* PtCuAl (C2/m): r²SCAN cell volume 162.8 Å³, number of formula units Z 4, volume per atom 13.57 Å³
* SbOF (P2/c): GGA-PBE unit cell volume (18 atoms) 327.8 Å³
* Mg3Ir2RhGa3 (P-62m): HSE06 cell volume 139.1 Å³, number of atoms in the cell 9, volume per atom 15.46 Å³
* beta-SeCl4: vdW-DF-cx unit-cell volume (80 atoms) 2217 Å³
* Ga2Al4P3As3 (Cm): r²SCAN unit cell volume (24 atoms) 518.4 Å³
* PtTeSe (P2/m): rVV10 cell volume 146.0 Å³, number of atoms in the cell 6
* wolframite-type ScNbO4: PET-OMAD-S (machine-learned potential) volume of the unit cell (Z = 2) 138.1 Å³
* BiMg2AlMo6O24 (R3): r²SCAN unit cell volume (hexagonal axes) 1756 Å³, number of atoms in the cell 102